First-principles data

| compound | space group | method | electronic mean free path λ at T = 300 K weighted by contribution to the current [nm] | current spin polarization (majority spin positive) [%] |
|---|---|---|---|---|
| Mn$_2$Co$_3$Ge | P$\bar{3}$m1 | GGA-PBEsol | 7.6 | 100 |